DFT results

Task: estimate the r2SCAN result for ZrNbPd$_{14}$ [P4/mmm].
Answer: reflectivity for light of wavelength 450 nm 60 %, reflectivity for light of wavelength 550 nm 63 %, reflectivity for light of wavelength 633 nm 62 % and reflectivity for light of wavelength 650 nm 63 %

Task: estimate the r2SCAN result for Mn$_{2}$Fe$_{2}$Ni$_{2}$GaAl [P-4m2].
Answer: reflectivity for light of wavelength 450 nm 52 %, reflectivity for light of wavelength 550 nm 51 %, reflectivity for light of wavelength 633 nm 53 % and reflectivity for light of wavelength 650 nm 54 %

Task: estimate the r2SCAN result for Ta$_{3}$W [R-3m].
Answer: reflectivity for light of wavelength 450 nm 48 %, reflectivity for light of wavelength 550 nm 48 %, reflectivity for light of wavelength 633 nm 48 % and reflectivity for light of wavelength 650 nm 48 %

Q: What does r2SCAN give for HoBe$_{13}$ [Fm-3c]?
A: The reflectivity for light of wavelength 450 nm is 43 %, the reflectivity for light of wavelength 550 nm is 49 %, the reflectivity for light of wavelength 633 nm is 48 % and the reflectivity for light of wavelength 650 nm is 48 %.

Q: What does r2SCAN give for LaPt$_{2}$Al$_{3}$ [C2/m]?
A: The reflectivity for light of wavelength 450 nm is 43 %, the reflectivity for light of wavelength 550 nm is 49 %, the reflectivity for light of wavelength 633 nm is 61 % and the reflectivity for light of wavelength 650 nm is 62 %.

Task: estimate the r2SCAN result for DyCoC$_{2}$ [Amm2].
Answer: reflectivity for light of wavelength 450 nm 40 %, reflectivity for light of wavelength 550 nm 34 %, reflectivity for light of wavelength 633 nm 36 % and reflectivity for light of wavelength 650 nm 38 %

Task: estimate the r2SCAN result for Ta2RhCu [P4mm].
Answer: reflectivity for light of wavelength 450 nm 56 %, reflectivity for light of wavelength 550 nm 55 %, reflectivity for light of wavelength 633 nm 47 % and reflectivity for light of wavelength 650 nm 48 %

Q: What does r2SCAN give for Ba$_{3}$Pd$_{3}$Au$_{2}$ [Cmcm]?
A: The reflectivity for light of wavelength 450 nm is 39 %, the reflectivity for light of wavelength 550 nm is 40 %, the reflectivity for light of wavelength 633 nm is 41 % and the reflectivity for light of wavelength 650 nm is 42 %.